Calculations on hexagonal hafnium zinc arsenide Hf6ZnAs2 (P-62m, hexagonal) with DFT-r2SCAN (remark: metallic, and in good metals electrons carry most of the heat) yield a K/G of 1.71, a longitudinal wave velocity of 4.46 km s⁻¹, a transverse sound velocity of 2.56 km s⁻¹, an average sound speed v_avg of 2.84 km s⁻¹, a Debye temperature (Θ_D) of 316 K and a minimal lattice thermal conductivity (k_min) of 0.74 W m⁻¹ K⁻¹.
With r2SCAN+rVV10, we obtain for cubic cerium arsenide Ce4As3 (I-43d, cubic) a Ce 5d PDOS per atom integrated over occupied states of 2.1, a Ce 4f PDOS per atom integrated over occupied states of 1.2, an occupied Ce 4f band center relative to the Fermi level of -0.52 eV, an As 4s PDOS per atom integrated over occupied states of 1.5, an occupied As 4s band center relative to the Fermi level of -10.77 eV and an As 4p PDOS per atom integrated over occupied states of 3.7.
Calculations on Ag4GeSb3Te8 (R-3m) with r2SCAN+rVV10 yield an average Bader charge of Ag of 0.20 e, an average Bader charge of Ge of 0.44 e, an average Bader charge of Sb of 0.58 e and an average Bader charge of Te of -0.37 e.
Calculations on Fr2NpO2Br4 (P21/c) with r2SCAN+rVV10 yield a magnitude of m_s(Np) with SOC of 0.76 μ_B.
Calculations on trigonal yttrium selenide Y2Se (P-3m1, trigonal) with r2SCAN+rVV10 yield a color coordinate L* of 67, a CIE 1976 a* coordinate of -3, a color parameter b* of 0.00 and a chroma in the CIE L*a*b* colour space of 3.
With DFT-r2SCAN, we obtain for cubic barium protactinium vanadium oxide Ba4Pa3VO12 (Im-3m, cubic) a free-carrier plasma frequency of 0.61 eV, an rms band velocity at the Fermi level of 0.52 ×10⁵ m/s, a product of electrical resistivity ρ and carrier mean free path λ of 73.8 ×10⁻¹⁶ Ω m² and a spin polarization of the current of 100 %.
Calculations on P63/mmc La(0001) on Cmc21 WP2(010) with r2SCAN+rVV10 yield a work of separation of 2.86 J m⁻², a minimum atom–atom distance between film and substrate of 2.86 angstrom and a Φ(La) − Φ(WP2) of -1.56 eV.
With DFT-r2SCAN, we obtain for interstitial Ca diffusion in 4H-carborundum (+2 charge state) (remark: this method missed its lab check) a ΔE_m for migration in the (0 0 1) plane of 2.72 eV.
Calculations on cubic francium rubidium scandium fluoride Fr2RbScF6 (Fm-3m, cubic) with DFT-r2SCAN yield a CBM effective mass of 0.42 m_0.
Calculations on the neutral point defect Cu_Ti in rhombohedral copper titanium chromium sulfide Cu2Ti3CrS8 (R-3m, rhombohedral) (28 atoms per supercell) with DFT-HSE06 (remark: not the ground state) yield an average DOS within approximately ±0.4 eV of the Fermi level of 0.144 states/eV per atom and a largest local magnetic moment (spin contribution) of 2.910 μ_B.
With DFT-r2SCAN, we obtain for orthorhombic barium calcium zinc phosphide BaCaZnP2 (Cmc21, orthorhombic) an orientationally averaged effective hole mass (harmonic average) of 0.360 m_0.
Calculations on orthorhombic Li2VO2(PO4) (Pna21, orthorhombic) with DFT-HSE06 yield a computed minimum direct band gap of 4.93 eV and a computed band gap with SOC of 4.88 eV.